DFT (r2SCAN) gives Sn4AuCa5 (space group No. 123) a reflectance (λ = 450 nm) of 40 %, a reflectance (λ = 550 nm) of 61 %, a reflectance (λ = 633 nm) of 69 % and a reflectance (λ = 650 nm) of 70 %.

DFT (r2SCAN) gives IrRhP (space group No. 216) a reflectance (λ = 450 nm) of 52 %, a reflectance (λ = 550 nm) of 47 %, a reflectance (λ = 633 nm) of 45 % and a reflectance (λ = 650 nm) of 45 %.

DFT (r2SCAN) gives FePt2Ag (space group R-3m) a reflectance (λ = 450 nm) of 53 %, a reflectance (λ = 550 nm) of 61 %, a reflectance (λ = 633 nm) of 68 % and a reflectance (λ = 650 nm) of 68 %.

DFT (r2SCAN) gives Au5Sr (space group No. 216) a reflectance (λ = 450 nm) of 57 %, a reflectance (λ = 550 nm) of 55 %, a reflectance (λ = 633 nm) of 61 % and a reflectance (λ = 650 nm) of 62 %.

DFT (r2SCAN) gives VTi3C2Sb2 (space group No. 156) a reflectance (λ = 450 nm) of 38 %, a reflectance (λ = 550 nm) of 50 %, a reflectance (λ = 633 nm) of 57 % and a reflectance (λ = 650 nm) of 58 %.

DFT (r2SCAN) gives PdIrMgY (space group No. 216) a reflectance (λ = 450 nm) of 50 %, a reflectance (λ = 550 nm) of 60 %, a reflectance (λ = 633 nm) of 67 % and a reflectance (λ = 650 nm) of 69 %.

DFT (r2SCAN) gives PtNiSc2C (space group No. 123) a reflectance (λ = 450 nm) of 42 %, a reflectance (λ = 550 nm) of 53 %, a reflectance (λ = 633 nm) of 49 % and a reflectance (λ = 650 nm) of 49 %.

DFT (r2SCAN) gives Ni8Sc3Ge (space group No. 160) a reflectance (λ = 450 nm) of 58 %, a reflectance (λ = 550 nm) of 58 %, a reflectance (λ = 633 nm) of 60 % and a reflectance (λ = 650 nm) of 61 %.

DFT (r2SCAN) gives SnTa3C2 (space group No. 194) a reflectance (λ = 450 nm) of 53 %, a reflectance (λ = 550 nm) of 59 %, a reflectance (λ = 633 nm) of 61 % and a reflectance (λ = 650 nm) of 61 %.

DFT (r2SCAN) gives Al2Au4AgMg (space group No. 166) a reflectance (λ = 450 nm) of 77 %, a reflectance (λ = 550 nm) of 71 %, a reflectance (λ = 633 nm) of 69 % and a reflectance (λ = 650 nm) of 69 %.

r2SCAN+rVV10 gives Tc2La2Cl (space group No. 194) a reflectance (λ = 450 nm) of 42 %, a reflectance (λ = 550 nm) of 45 %, a reflectance (λ = 633 nm) of 44 % and a reflectance (λ = 650 nm) of 47 %.

DFT (r2SCAN) gives Pt2Sr2Ba (space group No. 127) a reflectance (λ = 450 nm) of 43 %, a reflectance (λ = 550 nm) of 47 %, a reflectance (λ = 633 nm) of 45 % and a reflectance (λ = 650 nm) of 48 %.

DFT (r2SCAN) gives Pr2Li2Ge3 (space group No. 63) a reflectance (λ = 450 nm) of 46 %, a reflectance (λ = 550 nm) of 49 %, a reflectance (λ = 633 nm) of 48 % and a reflectance (λ = 650 nm) of 47 %.

DFT (r2SCAN) predicts that HfAu4Zn5 (space group P4/mmm) has a reflectance (λ = 450 nm) of 57 %, a reflectance (λ = 550 nm) of 63 %, a reflectance (λ = 633 nm) of 70 % and a reflectance (λ = 650 nm) of 71 %.

DFT (r2SCAN) gives ZrSc3S4 (space group No. 13) a reflectance (λ = 450 nm) of 56 %, a reflectance (λ = 550 nm) of 73 %, a reflectance (λ = 633 nm) of 79 % and a reflectance (λ = 650 nm) of 80 %.

DFT (r2SCAN) predicts that Cu4LaP3 (space group No. 123) has a reflectance (λ = 450 nm) of 35 %, a reflectance (λ = 550 nm) of 34 %, a reflectance (λ = 633 nm) of 50 % and a reflectance (λ = 650 nm) of 51 %.

DFT (r2SCAN) gives Zn2Ni2La (space group No. 139) a reflectance (λ = 450 nm) of 61 %, a reflectance (λ = 550 nm) of 59 %, a reflectance (λ = 633 nm) of 59 % and a reflectance (λ = 650 nm) of 59 %.

DFT (r2SCAN) gives Nb6Zn6N (space group Fd-3m) a reflectance (λ = 450 nm) of 54 %, a reflectance (λ = 550 nm) of 55 %, a reflectance (λ = 633 nm) of 57 % and a reflectance (λ = 650 nm) of 58 %.

DFT (r2SCAN) predicts that BaLa2MgCo (space group P4/mmm) has a reflectance (λ = 450 nm) of 57 %, a reflectance (λ = 550 nm) of 53 %, a reflectance (λ = 633 nm) of 57 % and a reflectance (λ = 650 nm) of 59 %.

DFT (r2SCAN) predicts that Rh3Ta2Ca (space group No. 123) has a reflectance (λ = 450 nm) of 44 %, a reflectance (λ = 550 nm) of 46 %, a reflectance (λ = 633 nm) of 49 % and a reflectance (λ = 650 nm) of 50 %.

DFT (r2SCAN) predicts that AuAgBa2 (space group No. 26) has a reflectance (λ = 450 nm) of 43 %, a reflectance (λ = 550 nm) of 48 %, a reflectance (λ = 633 nm) of 53 % and a reflectance (λ = 650 nm) of 54 %.

DFT (r2SCAN) gives SnGa4Pd3La2 (space group No. 115) a reflectance (λ = 450 nm) of 51 %, a reflectance (λ = 550 nm) of 54 %, a reflectance (λ = 633 nm) of 56 % and a reflectance (λ = 650 nm) of 57 %.

DFT (r2SCAN) gives In3Ir2TiHf2 (space group No. 38) a reflectance (λ = 450 nm) of 55 %, a reflectance (λ = 550 nm) of 56 %, a reflectance (λ = 633 nm) of 59 % and a reflectance (λ = 650 nm) of 58 %.

DFT (r2SCAN) gives ZnPt5Ni4 (space group No. 123) a reflectance (λ = 450 nm) of 63 %, a reflectance (λ = 550 nm) of 64 %, a reflectance (λ = 633 nm) of 66 % and a reflectance (λ = 650 nm) of 68 %.

DFT (r2SCAN) gives Ru4ScY3 (space group No. 123) a reflectance (λ = 450 nm) of 36 %, a reflectance (λ = 550 nm) of 43 %, a reflectance (λ = 633 nm) of 43 % and a reflectance (λ = 650 nm) of 43 %.

DFT (r2SCAN) gives Cu3ScLa2Ge4 (space group No. 115) a reflectance (λ = 450 nm) of 52 %, a reflectance (λ = 550 nm) of 53 %, a reflectance (λ = 633 nm) of 50 % and a reflectance (λ = 650 nm) of 51 %.

DFT (r2SCAN) predicts that Sn5In2Ca4 (space group No. 10) has a reflectance (λ = 450 nm) of 65 %, a reflectance (λ = 550 nm) of 70 %, a reflectance (λ = 633 nm) of 71 % and a reflectance (λ = 650 nm) of 72 %.

DFT (r2SCAN) predicts that Al5Cu3Y2 (space group No. 72) has a reflectance (λ = 450 nm) of 49 %, a reflectance (λ = 550 nm) of 47 %, a reflectance (λ = 633 nm) of 46 % and a reflectance (λ = 650 nm) of 46 %.

DFT (r2SCAN) predicts that RhMgSr (space group No. 139) has a reflectance (λ = 450 nm) of 44 %, a reflectance (λ = 550 nm) of 51 %, a reflectance (λ = 633 nm) of 54 % and a reflectance (λ = 650 nm) of 55 %.

DFT (r2SCAN) gives InAu2Mg (space group No. 59) a reflectance (λ = 450 nm) of 79 %, a reflectance (λ = 550 nm) of 80 %, a reflectance (λ = 633 nm) of 78 % and a reflectance (λ = 650 nm) of 78 %.

DFT (r2SCAN) predicts that Ir2Rh3Mo4 (space group No. 12) has a reflectance (λ = 450 nm) of 67 %, a reflectance (λ = 550 nm) of 67 %, a reflectance (λ = 633 nm) of 68 % and a reflectance (λ = 650 nm) of 68 %.

DFT (r2SCAN) gives Bi4Au2Pd9 (space group No. 164) a reflectance (λ = 450 nm) of 54 %, a reflectance (λ = 550 nm) of 54 %, a reflectance (λ = 633 nm) of 56 % and a reflectance (λ = 650 nm) of 56 %.